MS2 gives cubic AuCl in Fm$\bar{3}$m, No. 225 a volume of the unit cell of 169.8 Å³ and a number of atoms in the cell of 8. DFT-PBEsol predicts that tetragonal SnWO$_5$ in I4mm, No. 107 has a unit cell volume of 261.6 Å³, a number of atoms in the cell of 14 and a volume per atom of 18.69 Å³.